Computed values

crystal  space group  system  method  remark  result
TaInSr2O6  C2/m  O-site N (NO), Wyckoff position 8j (0.04, 0.26, 0.3), chemical potential limit giving the lowest defect formation energy  r²SCAN with HSE06 band edges  further charges may be stable  formation energy with the Fermi level at midgap 1.95 eV
Ga7Zn5  C2/m  -  r2SCAN  -  Im ε_inter at ħω = 0.5 eV 180; Im ε_inter at ħω = 0.75 eV 128; Im ε_inter at ħω = 1 eV 91; Im ε_inter at ħω = 1.25 eV 61; Im ε_inter at ħω = 1.5 eV 46; Im ε_inter at ħω = 2 eV 30
Ga3InP2As2  P3m1  -  AM05  -  atomic volume 23.2 Å3/atom
BiSbSe2Te  Cm  -  PET-OMAD-S+D3(BJ) (machine-learned potential)  -  G_VRH 20.76 GPa; E_Hill 54.37 GPa; max. Γ phonon freq. (computed cell) 175.8 cm-1; ΔH_mix relative to Sb2Se2Te (R3m) and Bi2Se2Te (R3m) -0.060 meV per atom; VRH Poisson's ratio 0.309
Ba3SrTiCoO8  Amm2  -  PET-OMat-S (machine-learned potential)  -  transverse elastic wave velocity in the polycrystal 3.007 km s⁻¹; Debye temperature from elastic wave velocities 403.6 K
HfU3Rb2O12  R-3m  -  r2SCAN  -  E_above_hull 40 meV per atom; atomisation energy per atom 6.43 eV per atom; mass per unit volume 6.26 g/cm^3; DFT+SOC formation energy -3.230 eV per atom
NiWP  P-62m  -1.2% uniaxial strain parallel to [0001]  mBEEF  -  density of states within about 0.2 eV of the Fermi energy 0.677 states/eV per atom
UTl2O2F4  C2/m  -  r²SCAN+rVV10 shifted to the HSE06 gap  -  refractive index n (λ → ∞) 1.86; ion-clamped dielectric constant 3.46; n(589 nm) 1.90; birefringence in the long-wavelength limit 0.166; birefringence Δn at 589 nm 0.171; reciprocal dispersive power 35